Simulation summary

Within r²SCAN+rVV10, PdGeO4 in C2/m is found to have a u_rms(Pd) along a at 298 K of 0.082 Å, an rms displacement of Pd along the b axis at 298 K of 0.049 Å, a r.m.s. amplitude of thermal vibration of Pd along the c-axis at T = 298 K of 0.048 Å, a u_rms(Ge) along a at 298 K of 0.094 Å, an rms displacement of Ge along the b axis at 298 K of 0.053 Å and a r.m.s. amplitude of thermal vibration of Ge along the c-axis at T = 298 K of 0.053 Å.